melilite-type Sr<sub>2</sub>ZnSi<sub>2</sub>O<sub>7</sub>, Li<sub>Sr</sub>
functional: r2SCAN with HSE06 band edges
remark: further charges may be stable
ZPL position for electron capture by a center of charge 0: 4.58 eV
lattice relaxation energy for electron capture by the 0 charge state: 1.17 eV
mean energy of the phonons coupled to electron capture by a center of charge 0: 76 meV
classical electron capture barrier for charge state 0: 2.49 eV
PL band maximum ħω_max for radiative capture of a CBM electron in charge state 0: 3.41 eV
spectral width of the emission at room temperature (e⁻ capture, initial q = 0): 0.74 eV

chalcopyrite CdSnP<sub>2</sub> in I-42d, V<sub>P</sub>
functional: r2SCAN+rVV10 with HSE06 band edges
ZPL position for electron capture by a center of charge +1: 0.68 eV
lattice relaxation energy for electron capture by the +1 charge state: 0.19 eV
mean energy of the phonons coupled to electron capture by a center of charge +1: 22 meV
lower-bound estimate of the Huang–Rhys parameter S for electron trapping in charge state +1: 8.4
classical electron capture barrier for charge state +1: 0.33 eV
PL band maximum ħω_max for radiative capture of a CBM electron in charge state +1: 0.49 eV

tetragonal Cd<sub>2</sub>SeS in P-4m2, V<sub>Se</sub>
functional: r2SCAN+rVV10 with HSE06 band edges
remark: further charges may be stable
ZPL position for electron capture by a center of charge +1: 1.29 eV
lattice relaxation energy for electron capture by the +1 charge state: 0.97 eV
mean energy of the phonons coupled to electron capture by a center of charge +1: 10 meV
lower-bound estimate of the Huang–Rhys parameter S for electron trapping in charge state +1: 92.4
classical electron capture barrier for charge state +1: 0.03 eV

orthorhombic Au<sub>2</sub>(SeO<sub>3</sub>)<sub>2</sub>(SeO<sub>4</sub>) in Cmc2<sub>1</sub>, O<sub>i</sub>
functional: r2SCAN+rVV10 with HSE06 band edges
zero-phonon line energy E<sub>ZPL</sub> for capture of a hole by the defect with charge 0: 2.33 eV
relaxation energy E<sub>rel</sub> (hole capture, initial charge 0): 1.06 eV
peak emission energy E<sub>em</sub> for hole capture at charge 0 (if radiative): 1.27 eV
FWHM at room temperature of the luminescence from hole capture by a centre of charge 0: 0.63 eV

triclinic Ba<sub>3</sub>SrSb<sub>2</sub>O<sub>9</sub> in P-1, V<sub>O</sub>, Wyckoff site 2i, x = 0.05, y = 0.56, z = 0.23
functional: r2SCAN with HSE06 band edges
remark: further charges may be stable
ZPL position for electron capture by a center of charge +1: 2.63 eV
lattice relaxation energy for electron capture by the +1 charge state: 1.53 eV
mean energy of the phonons coupled to electron capture by a center of charge +1: 44 meV
lower-bound estimate of the Huang–Rhys parameter S for electron trapping in charge state +1: 34.7
classical electron capture barrier for charge state +1: 0.20 eV
PL band maximum ħω_max for radiative capture of a CBM electron in charge state +1: 1.10 eV

monoclinic WO<sub>3</sub> in P2<sub>1</sub>/c, Sn<sub>W</sub>
functional: r2SCAN with HSE06 band edges
ZPL position for electron capture by a center of charge -1: 1.94 eV

tetragonal BeCN<sub>2</sub> in I-42d, Sc<sub>Be</sub>
functional: r2SCAN with HSE06 band edges
zero-phonon line energy E<sub>ZPL</sub> for capture of a hole by the defect with charge -1: 3.51 eV
relaxation energy E<sub>rel</sub> (hole capture, initial charge -1): 1.25 eV
avg. phonon energy (h⁺ capture at q = -1): 104 meV
lower-bound estimate of the Huang–Rhys parameter S for hole trapping in charge state -1: 12.0
crossing-point barrier for nonradiative multiphonon hole capture by the center in charge state -1: 1.02 eV
peak emission energy E<sub>em</sub> for hole capture at charge -1 (if radiative): 2.26 eV

orthorhombic RhSbS<sub>3</sub> in Pnma, F<sub>S</sub>, 4c site (0.17, 0.25, 0.49)
functional: r2SCAN with HSE06 band edges
ZPL position for electron capture by a center of charge 0: 0.66 eV
lattice relaxation energy for electron capture by the 0 charge state: 0.51 eV